Simulation summary

Crystal  Symmetry  Method  Remark  Result
ScHfC2N5  P-1  HSE06+D3  -  volume of the conventional unit cell (Z = 2) 182.3 Å³
CaPb4Te5  I4/mmm  r2SCAN+rVV10  -  conventional cell volume 677.4 Å³; number of formula units Z 2
SrScIn  P4/nmm  r2SCAN+SOC  -  unit cell volume (6 atoms) 194.0 Å³
La2Ni2GeAs  Amm2  GGA-PBEsol  -  cell volume V 242.8 Å³; number of atoms in the cell 12
HfTe  Pnma  GGA-PBEsol  -  unit cell volume 184.7 Å³; number of formula units Z 4
Ba2PdAu3Al4  P-4m2  r²SCAN  -  volume of the conventional unit cell (Z = 1) 223.7 Å³
TaNb4Se4  I4/m  r2SCAN+rVV10  -  volume of the unit cell (Z = 2) 336.6 Å³; volume per atom 18.70 Å³
Lu2TaNbO8  P2  GGA-PBEsol  -  volume of the conventional unit cell (12 atoms) 140.2 Å³
CeOSe  F-43m  r2SCAN+D3(BJ)  -  unit-cell volume 246.2 Å³; number of atoms in the cell 12
Pb3ZnS2Te2  R3m  GGA-PBEsol  -  unit cell volume (hexagonal axes) 827.9 Å³; number of formula units Z 3; volume per atom 34.50 Å³
cubic perovskite TlNiF3  Pm-3m  r²SCAN  -  cell volume (5 atoms) 67.85 Å³; volume per atom 13.57 Å³
IBr3  P-1  r2SCAN+D3(BJ)  -  cell volume 280.4 Å³; number of atoms in the cell 8
Ba6SeS5  C2/m  r2SCAN+rVV10  -  volume of the conventional unit cell 796.8 Å³; number of formula units Z 2
ZrHf2N  P4/nmm  HSE12s  -  cell volume V 139.9 Å³; number of formula units Z 2; volume per atom 17.49 Å³
Ti16WRu15  Fm-3m  r²SCAN  -  cell volume V (128 atoms) 1856 Å³; volume per atom 14.50 Å³
Pb2TeS  Imma  PET-MAD-S 1.6 (machine-learned potential)  -  cell volume V 497.9 Å³; number of formula units Z 4
As2SeS2  P21/c  r2SCAN+rVV10  -  cell volume 482.2 Å³; number of formula units Z 4
FeCoB2  Pmn2_1  GGA-PBE  -  unit cell volume 62.95 Å³; number of formula units Z 2; volume per atom 7.868 Å³
La2Cr2O3S2  I4/mmm  HSE06  not the ground state  unit cell volume (18 atoms) 300.6 Å³
KNa7O4  P3m1  B3PW91  -  cell volume V 255.1 Å³; number of formula units Z 1
CsRbPa2Se6  Amm2  r2SCANh  -  cell volume 662.4 Å³; number of atoms in the cell 20
KRbF4  Cmmm  r2SCAN+D3(BJ)-ATM  -  conventional cell volume 208.0 Å³; number of atoms in the cell 12
Ni3S2  R32  vdW-DF2  -  cell volume V (hexagonal axes, 15 atoms) 224.7 Å³
Ti2RhAu  I4/mmm  r²SCAN  -  cell volume V (Z = 2) 124.6 Å³; volume per atom 15.58 Å³
Pb2CdBr6  P-31m  rev-vdW-DF2  -  unit-cell volume 302.0 Å³; number of formula units Z 1
Cu2HgGeS2Te2  Fmm2  r2SCAN-L  -  volume of the conventional unit cell 783.9 Å³; number of atoms in the cell 32
Sr2EuS3  P-3m1  r2SCAN+rVV10  -  unit cell volume (Z = 1) 159.1 Å³
CoPtCu2  I4/mmm  GGA-PBEsol  -  unit cell volume (Z = 2) 98.17 Å³
MoO2F2  R3  r²SCAN  -  volume of the conventional unit cell (hexagonal axes, Z = 9) 743.9 Å³
TlMnTe2  P63/mmc  r²SCAN  -  cell volume V 233.4 Å³; number of formula units Z 2
TiRu2Ni  P4/mmm  LAK  -  volume of the unit cell (Z = 1) 54.84 Å³
Ce3TlN  Pm-3m  r²SCAN  -  volume of the conventional unit cell (Z = 1) 124.8 Å³